DFT results

Calculations on hole carriers in beta-InSe (space group #194) with HSE06 + spin-orbit coupling yield a Seebeck coefficient at 600 K (doping 1e+18 per cm³) of 516 μV/K, a Seebeck coefficient at 600 K (doping 1e+19 per cm³) of 320 μV/K and a Seebeck coefficient at 600 K (doping 1e+20 per cm³) of 139 μV/K.
Calculations on free carriers (electrons) in CdIn2Se4 (cadmium indium selenide) (space group #121) with r²SCAN + spin-orbit coupling yield a Seebeck coefficient at 600 K (doping 1e+18 per cm³) of -334 μV/K, a Seebeck coefficient at 600 K (doping 1e+19 per cm³) of -156 μV/K and a Seebeck coefficient at 600 K (doping 1e+20 per cm³) of -51 μV/K.
With r²SCAN + spin-orbit coupling, we obtain for hole carriers in Zn2SnGeP4 (space group #82) a Seebeck coefficient at 600 K (doping 1e+18 per cm³) of 628 μV/K, a Seebeck coefficient at 600 K (doping 1e+19 per cm³) of 430 μV/K, a Seebeck coefficient at 600 K (doping 1e+20 per cm³) of 240 μV/K and a Seebeck coefficient at 600 K (doping 1e+21 per cm³) of 83 μV/K.
With r²SCAN + spin-orbit coupling, we obtain for free carriers (electrons) in AgAl5Te8 (silver aluminum telluride) (space group #111) a Seebeck coefficient at 600 K (doping 1e+18 per cm³) of -627 μV/K, a Seebeck coefficient at 600 K (doping 1e+19 per cm³) of -430 μV/K, a Seebeck coefficient at 600 K (doping 1e+20 per cm³) of -242 μV/K and a Seebeck coefficient at 600 K (doping 1e+21 per cm³) of -94 μV/K.
With HSE06 + spin-orbit coupling, we obtain for free carriers (electrons) in AuTeI (space group #14) a Seebeck coefficient at 600 K (doping 1e+18 per cm³) of -700 μV/K, a Seebeck coefficient at 600 K (doping 1e+19 per cm³) of -502 μV/K, a Seebeck coefficient at 600 K (doping 1e+20 per cm³) of -306 μV/K and a Seebeck coefficient at 600 K (doping 1e+21 per cm³) of -116 μV/K.
With r²SCAN + spin-orbit coupling, we obtain for free carriers (electrons) in β-LiRhO2 a Seebeck coefficient at 600 K (doping 1e+18 per cm³) of -749 μV/K, a Seebeck coefficient at 600 K (doping 1e+19 per cm³) of -551 μV/K, a Seebeck coefficient at 600 K (doping 1e+20 per cm³) of -354 μV/K and a Seebeck coefficient at 600 K (doping 1e+21 per cm³) of -168 μV/K.
Calculations on hole carriers in La(H2PO2)3 (space group #2) with HSE06 + spin-orbit coupling yield a Seebeck coefficient at 600 K (doping 1e+18 per cm³) of 695 μV/K, a Seebeck coefficient at 600 K (doping 1e+19 per cm³) of 496 μV/K, a Seebeck coefficient at 600 K (doping 1e+20 per cm³) of 299 μV/K and a Seebeck coefficient at 600 K (doping 1e+21 per cm³) of 105 μV/K.
Calculations on holes in hexagonal Rb3Bi (space group P63/mmc) with r²SCAN + spin-orbit coupling (remark: The undoped crystal's own electrons and holes change the coefficient by 10 μV/K or more up to 10²⁰ per cm³ at 300 K, up to 10²¹ at 600 K and up to 10²¹ at 900 K, and the second set's often at heavier doping and lower temperature too. Those values, of which some even have their sign reversed, hang on the overlap, and on giving electrons and holes the same relaxation time. r2SCAN can close a real gap. HSE06 gives these bands no gap) yield a Seebeck coefficient at 600 K (doping 1e+18 per cm³) of -69 μV/K, a Seebeck coefficient at 600 K (doping 1e+19 per cm³) of -67 μV/K, a Seebeck coefficient at 600 K (doping 1e+20 per cm³) of -17 μV/K and a Seebeck coefficient at 600 K (doping 1e+21 per cm³) of 140 μV/K.
Calculations on free carriers (electrons) in BaIn2F8 (barium indium fluoride) (space group #12) with HSE06 + spin-orbit coupling yield a Seebeck coefficient at 600 K (doping 1e+18 per cm³) of -489 μV/K, a Seebeck coefficient at 600 K (doping 1e+19 per cm³) of -294 μV/K and a Seebeck coefficient at 600 K (doping 1e+20 per cm³) of -121 μV/K.
With HSE06 + spin-orbit coupling, we obtain for free carriers (electrons) in Rb2LiPO4 (space group #36) a Seebeck coefficient at 600 K (doping 1e+18 per cm³) of -484 μV/K, a Seebeck coefficient at 600 K (doping 1e+19 per cm³) of -288 μV/K and a Seebeck coefficient at 600 K (doping 1e+20 per cm³) of -117 μV/K.
With r²SCAN + spin-orbit coupling, we obtain for hole carriers in PdP2O6 (space group #15) (remark: The holes are so heavy that they may hop rather than move in bands, which the calculation assumes) a Seebeck coefficient at 600 K (doping 1e+18 per cm³) of 831 μV/K, a Seebeck coefficient at 600 K (doping 1e+19 per cm³) of 633 μV/K, a Seebeck coefficient at 600 K (doping 1e+20 per cm³) of 434 μV/K and a Seebeck coefficient at 600 K (doping 1e+21 per cm³) of 231 μV/K.
With r²SCAN + spin-orbit coupling, we obtain for holes in elpasolite Cs2NaYF6 (space group Fm-3m) (remark: The holes are so heavy that they may hop rather than move in bands, which the calculation assumes) a Seebeck coefficient at 600 K (doping 1e+18 per cm³) of 929 μV/K, a Seebeck coefficient at 600 K (doping 1e+19 per cm³) of 730 μV/K, a Seebeck coefficient at 600 K (doping 1e+20 per cm³) of 532 μV/K and a Seebeck coefficient at 600 K (doping 1e+21 per cm³) of 334 μV/K.
With r²SCAN + spin-orbit coupling, we obtain for free carriers (electrons) in InGa2Sb3 (indium gallium antimonide) (space group #9) (remark: The undoped crystal's own electrons and holes change the coefficient by 10 μV/K or more up to 10¹⁸ per cm³ at 600 K and up to 10¹⁹ at 900 K, and the second set's often at heavier doping and lower temperature too. Those values hang on the gap, and on giving electrons and holes the same relaxation time. r2SCAN usually makes a gap too narrow. HSE06 gives these bands a gap of 0.40 eV) a Seebeck coefficient at 600 K (doping 1e+18 per cm³) of -145 μV/K, a Seebeck coefficient at 600 K (doping 1e+19 per cm³) of -170 μV/K and a Seebeck coefficient at 600 K (doping 1e+20 per cm³) of -137 μV/K.
With r²SCAN + spin-orbit coupling, we obtain for hole carriers in Zr2FePtSb2 (zirconium iron platinum antimonide) (space group #122) (remark: The undoped crystal's own electrons and holes change the coefficient by 10 μV/K or more up to 10¹⁸ per cm³ at 900 K, and the second set's often at heavier doping and lower temperature too. Those values hang on the gap, and on giving electrons and holes the same relaxation time. HSE06 gives these bands a gap of 1.54 eV) a Seebeck coefficient at 600 K (doping 1e+18 per cm³) of 781 μV/K, a Seebeck coefficient at 600 K (doping 1e+19 per cm³) of 582 μV/K, a Seebeck coefficient at 600 K (doping 1e+20 per cm³) of 385 μV/K and a Seebeck coefficient at 600 K (doping 1e+21 per cm³) of 196 μV/K.
With HSE06 + spin-orbit coupling, we obtain for hole carriers in ordered Mg0.5Zn0.5Se (space group #156) a Seebeck coefficient at 600 K (doping 1e+18 per cm³) of 652 μV/K, a Seebeck coefficient at 600 K (doping 1e+19 per cm³) of 454 μV/K, a Seebeck coefficient at 600 K (doping 1e+20 per cm³) of 260 μV/K and a Seebeck coefficient at 600 K (doping 1e+21 per cm³) of 99 μV/K.
With HSE06 + spin-orbit coupling, we obtain for hole carriers in Ag2HgSiSe2S2 (space group #5) a Seebeck coefficient at 600 K (doping 1e+18 per cm³) of 659 μV/K, a Seebeck coefficient at 600 K (doping 1e+19 per cm³) of 461 μV/K, a Seebeck coefficient at 600 K (doping 1e+20 per cm³) of 269 μV/K and a Seebeck coefficient at 600 K (doping 1e+21 per cm³) of 115 μV/K.
Calculations on hole carriers in Cs2NaTlF6 (cesium sodium thallium fluoride) (space group #225) with HSE06 + spin-orbit coupling (remark: The holes are so heavy that they may hop rather than move in bands, which the calculation assumes) yield a Seebeck coefficient at 600 K (doping 1e+18 per cm³) of 886 μV/K, a Seebeck coefficient at 600 K (doping 1e+19 per cm³) of 688 μV/K, a Seebeck coefficient at 600 K (doping 1e+20 per cm³) of 489 μV/K and a Seebeck coefficient at 600 K (doping 1e+21 per cm³) of 290 μV/K.
With HSE06 + spin-orbit coupling, we obtain for hole carriers in Pt2Sc2O7 (platinum scandium oxide) (space group #227) a Seebeck coefficient at 600 K (doping 1e+18 per cm³) of 809 μV/K, a Seebeck coefficient at 600 K (doping 1e+19 per cm³) of 610 μV/K, a Seebeck coefficient at 600 K (doping 1e+20 per cm³) of 412 μV/K and a Seebeck coefficient at 600 K (doping 1e+21 per cm³) of 214 μV/K.
Calculations on holes in Pb2O3 (space group P21/c) with r²SCAN + spin-orbit coupling (remark: The undoped crystal's own electrons and holes change the coefficient by 10 μV/K or more up to 10¹⁸ per cm³ at 900 K, and the second set's often at heavier doping and lower temperature too. Those values hang on the gap, and on giving electrons and holes the same relaxation time. r2SCAN usually makes a gap too narrow. HSE06 gives these bands a gap of 1.97 eV) yield a Seebeck coefficient at 600 K (doping 1e+18 per cm³) of 740 μV/K, a Seebeck coefficient at 600 K (doping 1e+19 per cm³) of 542 μV/K, a Seebeck coefficient at 600 K (doping 1e+20 per cm³) of 344 μV/K and a Seebeck coefficient at 600 K (doping 1e+21 per cm³) of 155 μV/K.
With HSE06 + spin-orbit coupling, we obtain for free carriers (electrons) in Hg4BeSe5 (mercury beryllium selenide) (space group #82) a Seebeck coefficient at 600 K (doping 1e+18 per cm³) of -232 μV/K and a Seebeck coefficient at 600 K (doping 1e+19 per cm³) of -92 μV/K.
With r²SCAN + spin-orbit coupling, we obtain for holes in LuAlO3 (space group Pnma) (remark: The holes are so heavy that they may hop rather than move in bands, which the calculation assumes) a Seebeck coefficient at 600 K (doping 1e+18 per cm³) of 863 μV/K, a Seebeck coefficient at 600 K (doping 1e+19 per cm³) of 665 μV/K, a Seebeck coefficient at 600 K (doping 1e+20 per cm³) of 467 μV/K and a Seebeck coefficient at 600 K (doping 1e+21 per cm³) of 271 μV/K.
Calculations on free carriers (electrons) in HfRuIrAl intermetallic (space group #216) with HSE06 + spin-orbit coupling yield a Seebeck coefficient at 600 K (doping 1e+18 per cm³) of -301 μV/K, a Seebeck coefficient at 600 K (doping 1e+19 per cm³) of -478 μV/K, a Seebeck coefficient at 600 K (doping 1e+20 per cm³) of -290 μV/K and a Seebeck coefficient at 600 K (doping 1e+21 per cm³) of -105 μV/K.
With r²SCAN + spin-orbit coupling, we obtain for hole carriers in WTe2 (tungsten telluride) (space group #160) (remark: The undoped crystal's own electrons and holes change the coefficient by 10 μV/K or more up to 10¹⁹ per cm³ at 900 K, and the second set's often at heavier doping and lower temperature too. Those values hang on the gap, and on giving electrons and holes the same relaxation time. r2SCAN usually makes a gap too narrow. HSE06 gives these bands a gap of 0.96 eV) a Seebeck coefficient at 600 K (doping 1e+18 per cm³) of 575 μV/K, a Seebeck coefficient at 600 K (doping 1e+19 per cm³) of 385 μV/K, a Seebeck coefficient at 600 K (doping 1e+20 per cm³) of 196 μV/K and a Seebeck coefficient at 600 K (doping 1e+21 per cm³) of 69 μV/K.
Calculations on free carriers (electrons) in ZnV2O2F8 (space group #2) with HSE06 + spin-orbit coupling (remark: The electrons are so heavy that they may hop rather than move in bands, which the calculation assumes) yield a Seebeck coefficient at 600 K (doping 1e+18 per cm³) of -858 μV/K, a Seebeck coefficient at 600 K (doping 1e+19 per cm³) of -659 μV/K, a Seebeck coefficient at 600 K (doping 1e+20 per cm³) of -460 μV/K and a Seebeck coefficient at 600 K (doping 1e+21 per cm³) of -260 μV/K.
Calculations on free carriers (electrons) in HfCoAs (hafnium cobalt arsenide) (space group #62) with HSE06 + spin-orbit coupling yield a Seebeck coefficient at 600 K (doping 1e+18 per cm³) of -47 μV/K, a Seebeck coefficient at 600 K (doping 1e+19 per cm³) of -49 μV/K, a Seebeck coefficient at 600 K (doping 1e+20 per cm³) of -60 μV/K and a Seebeck coefficient at 600 K (doping 1e+21 per cm³) of -46 μV/K.
Calculations on free carriers (electrons) in Mg3(AsO4)2 (space group #14) with r²SCAN + spin-orbit coupling yield a Seebeck coefficient at 600 K (doping 1e+18 per cm³) of -484 μV/K, a Seebeck coefficient at 600 K (doping 1e+19 per cm³) of -289 μV/K and a Seebeck coefficient at 600 K (doping 1e+20 per cm³) of -117 μV/K.
With HSE06 + spin-orbit coupling, we obtain for free carriers (electrons) in BaBi2F8 (barium bismuth fluoride) (space group #12) a Seebeck coefficient at 600 K (doping 1e+18 per cm³) of -766 μV/K, a Seebeck coefficient at 600 K (doping 1e+19 per cm³) of -567 μV/K, a Seebeck coefficient at 600 K (doping 1e+20 per cm³) of -369 μV/K and a Seebeck coefficient at 600 K (doping 1e+21 per cm³) of -171 μV/K.
Calculations on holes in LaSiO3F (space group P-62c) with HSE06 + spin-orbit coupling yield a Seebeck coefficient at 600 K (doping 1e+18 per cm³) of 765 μV/K, a Seebeck coefficient at 600 K (doping 1e+19 per cm³) of 566 μV/K, a Seebeck coefficient at 600 K (doping 1e+20 per cm³) of 369 μV/K and a Seebeck coefficient at 600 K (doping 1e+21 per cm³) of 175 μV/K.
Calculations on free carriers (electrons) in Sn2SiF8 (space group #12) with HSE06 + spin-orbit coupling yield a Seebeck coefficient at 600 K (doping 1e+18 per cm³) of -732 μV/K, a Seebeck coefficient at 600 K (doping 1e+19 per cm³) of -533 μV/K, a Seebeck coefficient at 600 K (doping 1e+20 per cm³) of -335 μV/K and a Seebeck coefficient at 600 K (doping 1e+21 per cm³) of -136 μV/K.
With r²SCAN + spin-orbit coupling, we obtain for hole carriers in ordered Mg0.6Hg0.4Se (space group #119) (remark: The undoped crystal's own electrons and holes change the coefficient by 10 μV/K or more up to 10¹⁸ per cm³ at 900 K, and the second set's often at heavier doping and lower temperature too. Those values hang on the gap, and on giving electrons and holes the same relaxation time. r2SCAN usually makes a gap too narrow. HSE06 gives these bands a gap of 1.35 eV) a Seebeck coefficient at 600 K (doping 1e+18 per cm³) of 648 μV/K, a Seebeck coefficient at 600 K (doping 1e+19 per cm³) of 450 μV/K, a Seebeck coefficient at 600 K (doping 1e+20 per cm³) of 257 μV/K and a Seebeck coefficient at 600 K (doping 1e+21 per cm³) of 79 μV/K.
With HSE06 + spin-orbit coupling, we obtain for hole carriers in Ga3AsSe3 (space group #8) a Seebeck coefficient at 600 K (doping 1e+18 per cm³) of 649 μV/K, a Seebeck coefficient at 600 K (doping 1e+19 per cm³) of 450 μV/K, a Seebeck coefficient at 600 K (doping 1e+20 per cm³) of 252 μV/K and a Seebeck coefficient at 600 K (doping 1e+21 per cm³) of 63 μV/K.
With r²SCAN + spin-orbit coupling, we obtain for hole carriers in D024 TiPt3 (remark: The undoped crystal's own electrons and holes change the coefficient by 10 μV/K or more up to 10²¹ per cm³ at 300 K, up to 10²¹ at 600 K and up to 10²¹ at 900 K, and the second set's often at heavier doping and lower temperature too. Those values, of which some even have their sign reversed, hang on the overlap, and on giving electrons and holes the same relaxation time. HSE06 gives these bands no gap) a Seebeck coefficient at 600 K (doping 1e+18 per cm³) of 23 μV/K, a Seebeck coefficient at 600 K (doping 1e+19 per cm³) of 24 μV/K, a Seebeck coefficient at 600 K (doping 1e+20 per cm³) of 29 μV/K and a Seebeck coefficient at 600 K (doping 1e+21 per cm³) of 72 μV/K.